{"formula": "InSn₂", "sg": "I4/mmm, no. 139", "xc": "RPA@r2SCAN", "ΔEf [eV per atom]": 0.10}
{"formula": "LaCo₂PbSi", "sg": "I4mm, no. 107", "xc": "DFT-LDA", "remark": "doubtful: it includes the strain energy of another functional's geometry", "ΔEf [eV per atom]": -0.42}
{"formula": "Sc3As2", "sg": "Pnma", "xc": "r2SCAN meta-GGA", "ΔEf [eV per atom]": -1.31}
{"formula": "Ti4C3O", "sg": "Cmmm", "xc": "r2SCAN+rVV10", "ΔEf [eV per atom]": -1.57}
{"formula": "Hf2IrGe", "sg": "P21/m", "xc": "r2SCAN meta-GGA", "ΔEf [eV per atom]": -0.88}
{"formula": "TaWS₃Te", "sg": "P3m1, no. 156", "xc": "r2SCAN meta-GGA", "remark": "doubtful: it includes the strain energy of another functional's geometry", "ΔEf [eV per atom]": -0.81}
{"formula": "LiTaRuSi", "sg": "F4̄3m, no. 216", "xc": "r2SCAN-L", "remark": "doubtful: it includes the strain energy of another functional's geometry", "ΔEf [eV per atom]": -0.46}
{"formula": "MgZn₂Ti₃O₈", "sg": "C2/m, no. 12", "xc": "r2SCAN+U", "ΔEf [eV per atom]": -2.79}
{"formula": "CaFeSi", "sg": "P4/nmm, no. 129", "xc": "r2SCAN meta-GGA", "ΔEf [eV per atom]": -0.37}
{"formula": "Cs₃Cu₃As₂", "sg": "R3̄m, no. 166", "xc": "r2SCAN meta-GGA", "ΔEf [eV per atom]": -0.37}
{"formula": "La₂MgRu₂", "sg": "C2/c, no. 15", "xc": "r2SCAN meta-GGA", "ΔEf [eV per atom]": -0.21}
{"formula": "CaNi₄AsP₂", "sg": "P4/mmm, no. 123", "xc": "r2SCAN meta-GGA", "ΔEf [eV per atom]": -0.67}
{"formula": "ScOBr", "sg": "C2/m", "xc": "DFT-LDA", "remark": "doubtful: it includes the strain energy of another functional's geometry", "ΔEf [eV per atom]": -3.14}
{"formula": "AuGe", "sg": "P63/mmc", "case": "no spin", "xc": "r2SCAN+rVV10", "ΔEf [eV per atom]": 0.12}
{"formula": "Na₂HgTe₂", "sg": "I4/mmm, no. 139", "xc": "N12", "ΔEf [eV per atom]": -0.49}
{"formula": "FeCrO₂Cl₂", "sg": "Pmm2, no. 25", "xc": "r2SCAN+U+rVV10", "ΔEf [eV per atom]": -1.67}
{"formula": "BaIn2Ge2", "sg": "Pnma", "xc": "r2SCAN meta-GGA", "ΔEf [eV per atom]": -0.44}
{"formula": "RbTlCuCl₄", "sg": "P2₁/m, no. 11", "xc": "r2SCAN+U+rVV10", "ΔEf [eV per atom]": -1.27}
{"formula": "Al₅PAs₄", "sg": "Imm2, no. 44", "xc": "r2SCAN meta-GGA", "ΔEf [eV per atom]": -0.65}
{"formula": "KNaIn2As2", "sg": "Cm", "case": "1 + 1 superlattice", "xc": "DFT (PBEsol)", "ΔEf [eV per atom]": -0.35}
{"formula": "MgCd₂Se₂Te", "sg": "Imm2, no. 44", "xc": "DFT-LDA", "remark": "doubtful: it includes the strain energy of another functional's geometry", "ΔEf [eV per atom]": -0.65}
{"formula": "K₂NaLiPbO₄", "sg": "Cm, no. 8", "xc": "r2SCAN meta-GGA", "ΔEf [eV per atom]": -1.48}
{"formula": "ZrTaTiSi6", "sg": "P2", "xc": "HSE06 hybrid DFT", "remark": "doubtful: it includes the strain energy of another functional's geometry", "ΔEf [eV per atom]": -0.55}
{"formula": "Y₂Pd₂Ga₃", "sg": "C2/m, no. 12", "xc": "r2SCAN meta-GGA", "ΔEf [eV per atom]": -0.83}